Calculated properties

monoclinic K2VBr4Cl2 (space group C2/m, #12) was studied in r²SCAN+U+rVV10, where its principal component of the electric field gradient at the chlorine site equals 8.77 ×10²¹ V/m², its EFG asymmetry (Cl) equals 0.04, its unsigned quadrupole coupling constant (QCC) of Cl equals 17.3 MHz and its highest-frequency Cl NQR line equals 8.66 MHz. triclinic CsHIF7 (space group P-1, #2) was studied in DFT-r2SCAN, where its principal component of the electric field gradient at the cesium site equals 3.61 ×10²¹ V/m², its EFG asymmetry (Cs) equals 0.44, its unsigned quadrupole coupling constant (QCC) of Cs equals 0.299 MHz, its highest-frequency Cs NQR line equals 0.063 MHz, its principal component of the electric field gradient at the hydrogen site equals 2.03 ×10²¹ V/m² and its EFG asymmetry (H) equals 0.01. Within DFT-r2SCAN, tetragonal CoGeON (space group P4/mmm, #123) is found to have a principal component of the electric field gradient at the cobalt site of -14.6 ×10²¹ V/m², an EFG asymmetry (Co) of 0.01, an unsigned quadrupole coupling constant (QCC) of Co of 148 MHz, a highest-frequency Co NQR line of 31.7 MHz, a principal component of the electric field gradient at the germanium site of 9.62 ×10²¹ V/m² and an EFG asymmetry (Ge) of 0.08. hexagonal Ba5Al5Si (space group P-6m2, #187) was studied in DFT-r2SCAN, where its principal component of the electric field gradient at the silicon site equals 0.27 ×10²¹ V/m² and its EFG asymmetry (Si) equals 0.00. MgH4C4O6 (space group C2/c) was studied in DFT-r2SCAN, where its principal component of the electric field gradient at the magnesium site equals -0.34 ×10²¹ V/m², its EFG asymmetry (Mg) equals 0.36, its unsigned quadrupole coupling constant (QCC) of Mg equals 1.61 MHz and its highest-frequency Mg NQR line equals 0.472 MHz. Within DFT-r2SCAN, monoclinic Fe3Ni6Al (space group P2_1/m, #11) is found to have a principal component of the electric field gradient at the aluminum site of 0.54 ×10²¹ V/m², an EFG asymmetry (Al) of 0.67, an unsigned quadrupole coupling constant (QCC) of Al of 1.90 MHz and a highest-frequency Al NQR line of 0.531 MHz. Within r²SCAN+rVV10, orthorhombic CsLaCl4 (space group Pnma, #62) is found to have a principal component of the electric field gradient at the cesium site of -6.21 ×10²¹ V/m², an EFG asymmetry (Cs) of 0.83, an unsigned quadrupole coupling constant (QCC) of Cs of 0.515 MHz, a highest-frequency Cs NQR line of 0.102 MHz, a principal component of the electric field gradient at the lanthanum site of 3.63 ×10²¹ V/m² and an EFG asymmetry (La) of 0.81. orthorhombic Sc2ZrNi3 (space group Cmmm, #65) was studied in DFT-r2SCAN, where its principal component of the electric field gradient at the scandium site equals 0.35 ×10²¹ V/m², its EFG asymmetry (Sc) equals 0.91, its unsigned quadrupole coupling constant (QCC) of Sc equals 1.85 MHz, its highest-frequency Sc NQR line equals 0.361 MHz, its principal component of the electric field gradient at the zirconium site equals 1.10 ×10²¹ V/m² and its EFG asymmetry (Zr) equals 0.32. Within DFT-r2SCAN, rhombohedral La4YSc3Se8 (space group R-3m, #166) is found to have a principal component of the electric field gradient at the yttrium site of 0.45 ×10²¹ V/m², an EFG asymmetry (Y) of 0.00, a principal component of the electric field gradient at the scandium site of -0.15 ×10²¹ V/m², an EFG asymmetry (Sc) of 0.09, an unsigned quadrupole coupling constant (QCC) of Sc of 0.814 MHz and a highest-frequency Sc NQR line of 0.174 MHz. Within r²SCAN+rVV10, monoclinic Y4BiAs2Te (space group P2/m, #10) is found to have a principal component of the electric field gradient at the bismuth site of 1.97 ×10²¹ V/m², an EFG asymmetry (Bi) of 0.65, an unsigned quadrupole coupling constant (QCC) of Bi of 20.1 MHz, a highest-frequency Bi NQR line of 3.23 MHz, a principal component of the electric field gradient at the tellurium site of 3.77 ×10²¹ V/m² and an EFG asymmetry (Te) of 0.75. LaSeCl (space group Pnma) was studied in r²SCAN+rVV10, where its principal component of the electric field gradient at the lanthanum site equals 1.66 ×10²¹ V/m², its EFG asymmetry (La) equals 0.02, its unsigned quadrupole coupling constant (QCC) of La equals 8.28 MHz, its highest-frequency La NQR line equals 1.77 MHz, its principal component of the electric field gradient at the selenium site equals -5.72 ×10²¹ V/m² and its EFG asymmetry (Se) equals 0.14. Within DFT-r2SCAN, orthorhombic MgGaSn2 (space group Cmmm, #65) is found to have a principal component of the electric field gradient at the magnesium site of 0.20 ×10²¹ V/m², an EFG asymmetry (Mg) of 0.30, an unsigned quadrupole coupling constant (QCC) of Mg of 0.959 MHz, a highest-frequency Mg NQR line of 0.283 MHz, a principal component of the electric field gradient at the gallium site of 1.33 ×10²¹ V/m² and an EFG asymmetry (Ga) of 0.08. Within DFT-r2SCAN, orthorhombic KUSbO6 (space group Ima2, #46) is found to have a principal component of the electric field gradient at the potassium site of 2.92 ×10²¹ V/m², an EFG asymmetry (K) of 0.11, an unsigned quadrupole coupling constant (QCC) of K of 4.26 MHz, a highest-frequency K NQR line of 2.14 MHz, a principal component of the electric field gradient at the uranium site of -28.0 ×10²¹ V/m² and an EFG asymmetry (U) of 0.04. orthorhombic Y2Co2Ga (space group Immm, #71) was studied in DFT-r2SCAN, where its principal component of the electric field gradient at the yttrium site equals 7.67 ×10²¹ V/m², its EFG asymmetry (Y) equals 0.82, its principal component of the electric field gradient at the cobalt site equals -3.57 ×10²¹ V/m², its EFG asymmetry (Co) equals 0.34, its unsigned quadrupole coupling constant (QCC) of Co equals 36.3 MHz and its highest-frequency Co NQR line equals 7.69 MHz. monoclinic La2ScRhO6 (space group P2_1/c, #14) was studied in DFT-r2SCAN, where its principal component of the electric field gradient at the lanthanum site equals -11.5 ×10²¹ V/m², its EFG asymmetry (La) equals 0.31, its unsigned quadrupole coupling constant (QCC) of La equals 57.5 MHz, its highest-frequency La NQR line equals 12.2 MHz, its principal component of the electric field gradient at the scandium site equals -0.32 ×10²¹ V/m² and its EFG asymmetry (Sc) equals 0.63. Within DFT-r2SCAN, hexagonal BaAu4In6 (space group P-6m2, #187) is found to have a principal component of the electric field gradient at the barium site of -4.43 ×10²¹ V/m², an EFG asymmetry (Ba) of 0.00, an unsigned quadrupole coupling constant (QCC) of Ba of 25.3 MHz and a highest-frequency Ba NQR line of 12.6 MHz. Within DFT-r2SCAN, monoclinic Cs2BaCd2O4 (space group C2/m, #12) is found to have a principal component of the electric field gradient at the cesium site of -12.2 ×10²¹ V/m², an EFG asymmetry (Cs) of 0.96, an unsigned quadrupole coupling constant (QCC) of Cs of 1.01 MHz, a highest-frequency Cs NQR line of 0.196 MHz, a principal component of the electric field gradient at the barium site of 14.6 ×10²¹ V/m² and an EFG asymmetry (Ba) of 0.34. rhombohedral K3Tl3CaI8 (space group R-3m, #166) was studied in r²SCAN+rVV10, where its principal component of the electric field gradient at the potassium site equals 0.50 ×10²¹ V/m², its EFG asymmetry (K) equals 0.51, its unsigned quadrupole coupling constant (QCC) of K equals 0.731 MHz, its highest-frequency K NQR line equals 0.381 MHz, its principal component of the electric field gradient at the thallium site equals 3.17 ×10²¹ V/m² and its EFG asymmetry (Tl) equals 0.69. Within DFT-r2SCAN, hexagonal Hf5GaSb3 (space group P6_3/mcm, #193) is found to have a principal component of the electric field gradient at the gallium site of 5.74 ×10²¹ V/m², an EFG asymmetry (Ga) of 0.00, an unsigned quadrupole coupling constant (QCC) of Ga of 23.8 MHz, a highest-frequency Ga NQR line of 11.9 MHz, a principal component of the electric field gradient at the antimony site of -4.04 ×10²¹ V/m² and an EFG asymmetry (Sb) of 0.79. Within DFT-r2SCAN, orthorhombic FePt6Zn5 (space group Immm, #71) is found to have a principal component of the electric field gradient at the iron site of -1.27 ×10²¹ V/m² and an EFG asymmetry (Fe) of 0.39. orthorhombic Nb3WSe2S6 (space group Imm2, #44) was studied in r²SCAN+rVV10, where its principal component of the electric field gradient at the tungsten site equals -16.3 ×10²¹ V/m², its EFG asymmetry (W) equals 0.22, its principal component of the electric field gradient at the selenium site equals -4.45 ×10²¹ V/m² and its EFG asymmetry (Se) equals 0.55. Within DFT-r2SCAN, orthorhombic TiAuB (space group Cmcm, #63) is found to have a principal component of the electric field gradient at the titanium site of 1.41 ×10²¹ V/m², an EFG asymmetry (Ti) of 0.57, an unsigned quadrupole coupling constant (QCC) of Ti of 8.41 MHz, a highest-frequency Ti NQR line of 1.74 MHz and a principal component of the electric field gradient at the boron site of 0.51 ×10²¹ V/m². monoclinic CuZn(SeO3)2 (space group P2_1/c, #14) was studied in r²SCAN+U, where its principal component of the electric field gradient at the copper site equals -18.7 ×10²¹ V/m², its EFG asymmetry (Cu) equals 0.18, its unsigned quadrupole coupling constant (QCC) of Cu equals 99.7 MHz, its highest-frequency Cu NQR line equals 50.1 MHz, its principal component of the electric field gradient at the zinc site equals -10.5 ×10²¹ V/m² and its EFG asymmetry (Zn) equals 0.55. Within DFT-r2SCAN, tetragonal K3Zn2Cl2F5 (space group I4/mmm, #139) is found to have a principal component of the electric field gradient at the zinc site of -2.44 ×10²¹ V/m², an EFG asymmetry (Zn) of 0.00, an unsigned quadrupole coupling constant (QCC) of Zn of 7.19 MHz, a highest-frequency Zn NQR line of 2.16 MHz, a principal component of the electric field gradient at the chlorine site of 8.76 ×10²¹ V/m² and an EFG asymmetry (Cl) of 0.00.